Calculated properties

| compound | space group | case | functional | mean isomer shift against CaSnO3 or SnO2 [mm/s] |
|---|---|---|---|---|
| La3Mn4Sn4 | Immm | 119Sn Mössbauer spectrum | r2SCAN | 1.74 |
| La10 N3 Sn4 | I4/mmm | 119Sn nuclear gamma resonance (NGR) spectrum | r2SCAN | 1.81 |
| Au1 Pt1 Sn6 | C2/m | 119Sn nuclear gamma resonance (NGR) spectrum | r2SCAN | 2.29 |
| S3 Se1 Sn4 | Pmn21 | 119Sn nuclear gamma resonance (NGR) spectrum | r2SCAN+rVV10 | 3.41 |